According to DFT (r2SCAN), HgS$_2$ [C2/c] has a density of 5.64 g/cm³, an energy above competing phases of 119 meV/atom and a cohesive energy of 2.16 eV/atom.
At the r²SCAN+U level, Cu$_4$MnCl$_6$F [F$\bar{4}$3m] shows a permittivity at 633 nm (ε1) of 3.1 and a permittivity at 633 nm (ε2) of 0.09.